{"formula": "WO3", "sg": "P4/nmm", "xc": "HSE", "ε∞": 5.21, "real part of the refractive index": 2.28, "optical anisotropy Δn": 0.402, "normal-incidence reflectivity from ε∞": 0.153, "electronic polarizability volume [Å³ per formula unit]": 7.77, "experiment": "WO3 (P21/c): electronic permittivity = 5 (300 K), refractive index = 2.5 (single crystal, 298 K, mean of principal indices, modified Chaulnes method), size of the birefringence = 0.42 (single crystal, 298 K, maximum birefringence, modified Chaulnes method)"}
{"formula": "HfBi2CaO6", "sg": "R3", "xc": "r²SCAN", "ε∞": 5.02, "ε_ion": 27.3, "real part of the refractive index": 2.24, "optical anisotropy Δn": 0.057, "normal-incidence reflectivity from ε∞": 0.146, "electronic polarizability volume [Å³ per formula unit]": 20.5}
{"formula": "Ti4Sr3RaO12", "sg": "I4mm", "xc": "r2SCANh", "ε∞": 5.08, "lowest zone-centre optical mode frequency [cm⁻¹]": -79, "top of the phonon spectrum at Γ with the LO–TO correction applied [cm⁻¹]": 800}
{"formula": "CaTa2O6", "sg": "Pnma", "xc": "r²SCAN", "ε∞": 4.56, "ε_ion": 35.5, "real part of the refractive index": 2.13, "optical anisotropy Δn": 0.182, "normal-incidence reflectivity from ε∞": 0.131, "electronic polarizability volume [Å³ per formula unit]": 14.5}
{"formula": "Y2Sr3Ge3O12", "sg": "Ia-3d", "xc": "r²SCAN", "ε∞": 3.36, "ε_ion": 7.17, "real part of the refractive index": 1.83, "optical anisotropy Δn": 0.000, "normal-incidence reflectivity from ε∞": 0.086, "electronic polarizability volume [Å³ per formula unit]": 29.6}
{"formula": "Ga2SbAs", "sg": "I-42d", "xc": "r2SCAN and r2SCAN+rVV10", "ε∞": 13.5, "ε_ion": 1.58, "real part of the refractive index": 3.67, "optical anisotropy Δn": 0.013, "normal-incidence reflectivity from ε∞": 0.327, "electronic polarizability volume [Å³ per formula unit]": 19.5}
{"formula": "RbC2O2", "sg": "C2/m", "xc": "r²SCAN", "ε∞": 2.60, "ε_ion": 2.90, "real part of the refractive index": 1.61, "optical anisotropy Δn": 0.299, "normal-incidence reflectivity from ε∞": 0.055, "electronic polarizability volume [Å³ per formula unit]": 6.79}
{"formula": "BeCd3O4", "sg": "Pmn2_1", "xc": "r²SCAN", "ε∞": 4.94, "ε_ion": 5.50, "real part of the refractive index": 2.22, "optical anisotropy Δn": 0.007, "normal-incidence reflectivity from ε∞": 0.144, "electronic polarizability volume [Å³ per formula unit]": 14.3}
{"formula": "WAlSr2O6", "sg": "I4/mmm", "xc": "HSE", "ε∞": 4.25, "real part of the refractive index": 2.06, "optical anisotropy Δn": 0.017, "normal-incidence reflectivity from ε∞": 0.120, "electronic polarizability volume [Å³ per formula unit]": 14.5}
{"formula": "Ag2P2O5F2", "sg": "C2/c", "xc": "r2SCAN and r2SCAN+rVV10", "ε∞": 2.82, "ε_ion": 3.08, "real part of the refractive index": 1.68, "optical anisotropy Δn": 0.084, "normal-incidence reflectivity from ε∞": 0.064, "electronic polarizability volume [Å³ per formula unit]": 12.9}
{"formula": "Sm3SbO3", "sg": "C2/m", "xc": "r²SCAN", "ε∞": 8.19, "ε_ion": 17.2, "real part of the refractive index": 2.86, "optical anisotropy Δn": 0.739, "normal-incidence reflectivity from ε∞": 0.232, "electronic polarizability volume [Å³ per formula unit]": 23.5}
{"formula": "AgBiSeS", "sg": "P63mc", "xc": "HSE", "ε∞": 11.6, "real part of the refractive index": 3.41, "optical anisotropy Δn": 0.733, "normal-incidence reflectivity from ε∞": 0.299, "electronic polarizability volume [Å³ per formula unit]": 19.2}
{"formula": "Na2Cu2TeO6", "sg": "C2/m", "xc": "HSE", "ε∞": 3.31, "real part of the refractive index": 1.82, "optical anisotropy Δn": 0.394, "normal-incidence reflectivity from ε∞": 0.084, "electronic polarizability volume [Å³ per formula unit]": 14.0}
{"formula": "CoCs2Se2", "sg": "Ibam", "xc": "HSE", "ε∞": 4.20, "real part of the refractive index": 2.05, "optical anisotropy Δn": 0.241, "normal-incidence reflectivity from ε∞": 0.118, "electronic polarizability volume [Å³ per formula unit]": 21.1}
{"formula": "IrAuS2", "sg": "R-3m", "xc": "HSE", "ε∞": 9.23, "real part of the refractive index": 3.04, "optical anisotropy Δn": 0.050, "normal-incidence reflectivity from ε∞": 0.255, "electronic polarizability volume [Å³ per formula unit]": 13.4}
{"formula": "Mg2CaAs2", "sg": "P-3m1", "xc": "HSE", "ε∞": 7.67, "real part of the refractive index": 2.77, "optical anisotropy Δn": 0.057, "normal-incidence reflectivity from ε∞": 0.220, "electronic polarizability volume [Å³ per formula unit]": 19.2}
{"formula": "Ca6N2Se3", "sg": "R-3c", "xc": "HSE", "ε∞": 5.19, "real part of the refractive index": 2.28, "optical anisotropy Δn": 0.028, "normal-incidence reflectivity from ε∞": 0.152, "electronic polarizability volume [Å³ per formula unit]": 33.4}
{"formula": "Cs3PuO4(OH)2·3H2O", "sg": "C2/c", "xc": "r2SCAN and HSE06", "ε∞": 2.65, "ε_ion": 4.52, "real part of the refractive index": 1.63, "optical anisotropy Δn": 0.077, "normal-incidence reflectivity from ε∞": 0.057, "electronic polarizability volume [Å³ per formula unit]": 24.4}
{"formula": "VHfSc2O6", "sg": "R3", "xc": "r2SCAN+U and HSE06", "ε∞": 4.38, "ε_ion": 10.8, "real part of the refractive index": 2.09, "optical anisotropy Δn": 0.050, "normal-incidence reflectivity from ε∞": 0.125, "electronic polarizability volume [Å³ per formula unit]": 14.9}
{"formula": "OsSbSe", "sg": "P2_1/c", "xc": "r²SCAN", "ε∞": 16.9, "ε_ion": 8.01, "real part of the refractive index": 4.11, "optical anisotropy Δn": 0.256, "normal-incidence reflectivity from ε∞": 0.370, "electronic polarizability volume [Å³ per formula unit]": 12.1}
{"formula": "Y3GeO7", "sg": "C222_1", "xc": "r2SCAN and HSE06", "ε∞": 4.59, "ε_ion": 13.3, "real part of the refractive index": 2.14, "optical anisotropy Δn": 0.507, "normal-incidence reflectivity from ε∞": 0.132, "electronic polarizability volume [Å³ per formula unit]": 18.0}
{"formula": "CaY2O4", "sg": "Cmcm", "xc": "HSE", "ε∞": 3.65, "real part of the refractive index": 1.91, "optical anisotropy Δn": 0.076, "normal-incidence reflectivity from ε∞": 0.098, "electronic polarizability volume [Å³ per formula unit]": 11.0}
{"formula": "strontium hydroxide (Sr(OH)2)", "sg": "Pnma", "xc": "r²SCAN", "ε∞": 2.63, "ε_ion": 6.43, "real part of the refractive index": 1.62, "optical anisotropy Δn": 0.027, "normal-incidence reflectivity from ε∞": 0.056, "electronic polarizability volume [Å³ per formula unit]": 4.90, "experiment": "refractive index = 1.61 (at 589 nm, greatest principal value)"}
{"formula": "Mg(HSeO3)2·4H2O", "sg": "C2/c", "xc": "r2SCAN and r2SCAN+rVV10", "ε∞": 2.44, "ε_ion": 2.44, "real part of the refractive index": 1.56, "optical anisotropy Δn": 0.053, "normal-incidence reflectivity from ε∞": 0.048, "electronic polarizability volume [Å³ per formula unit]": 18.3}